formula & space group & method & auxiliary-field QMC cohesive energy E$_{coh}$ [eV per atom] & fraction of the cohesive energy due to electron correlation [%] \\
\hline
K2NiF4-type Ba$_2$O$_4$Sn & - & AFQMC on cohesion (with the RPA's size correction) & 5.23 & 40 \\
GaMg$_2$O$_6$Sb & R3, No. 146 & AFQMC on cohesion (with the RPA's size correction) & 4.876 & 40 \\
MgN$_2$Zr & I4$_1$/amd, No. 141 & AFQMC on cohesion (with the RPA's size correction) & 5.918 & 40 \\
wulfenite (MoO$_4$Pb) & I4$_1$/a, No. 88 & AFQMC on cohesion (with the RPA's size correction) & 5.35 & 58 \\